Compound	Space group	Case	Method	Remark	Result
BaPdGe3	I4mm	pressurized to 1 GPa	PBEsol	without LO-TO splitting	ω_max(Γ) 210 1/cm
Zr4Al	I4/m	-	optB88-vdW	-	density of states N(E) averaged over approximately EF ± 0.2 eV 1.276 states/eV per atom
AgTaO3	R-3c	O vacancy	DD-RSH-CAM	further charges may be stable	(2+/0) level relative to the valence band maximum 3.33 eV; (2+/0) level's depth below the conduction band minimum 0.92 eV
Ag3Sc3SnSe8	R-3m	-	HSE06	-	theoretical direct gap Eg^dir 0.60 eV; theoretical band gap in the presence of spin-orbit coupling 0.28 eV; theoretical smallest same-k valence-to-conduction gap with SOC 0.48 eV
CoIn6	P4/mmm	-	BEEF-vdW	-	density of states N(E) averaged over approximately EF ± 0.4 eV 0.593 states/eV per atom
La2YO3	P-3m1	-	r2SCAN	-	D_calc 7.19 g/cm^3; formation energy with respect to competing phases 65 meV/atom; cohesion energy 6.50 eV/atom; total density of states (TDOS) at EF 0.48 per eV per atom
CsKOsO4	I-4	-	PBEsol	-	wavenumber of the lowest-lying optical phonon at the Brillouin zone centre (negative if imaginary) 59.02 1/cm; mean electronic dielectric constant ε∞ 2.536; directionally averaged long-wavelength refractive index 1.593
Cd4S3Se	Pm	+4.5% shear deformation between [100] and [001]	TASK	-	theoretical smallest valence-to-conduction band gap at the same k-point 2.377 eV
Ag2HgGeTe3S	Cm	-	r²SCANh	-	theoretical direct gap Eg^dir 0.76 eV; theoretical band gap in the presence of spin-orbit coupling 0.65 eV; D_calc 6.31 g/cm^3; formation energy with respect to competing phases 30 meV/atom
Na2MgHfS4	P2/m	-	r2SCAN	-	formation energy relative to the convex hull 10 meV/atom; cohesion energy 4.46 eV/atom; D_calc 3.93 g/cm^3; ΔEf with SOC -1.699 eV/atom
GdPd2O4	I4_1/a	-	r2SCAN	-	shear modulus 61 GPa; tensile modulus 163 GPa
LiMoSiO4	Cmcm	-	r²SCAN+U	-	formation energy relative to the convex hull 0.0 meV/atom; D_calc 4.41 g/cm^3